Calculated properties

[DFT-r2SCAN] WCo7 (P-6m2, no. 187), isolated Cu impurity (remark: it replaces W; with a chemical potential of 0.0 eV for the replaced atom): solution energy relative to the elemental solute = -0.63 eV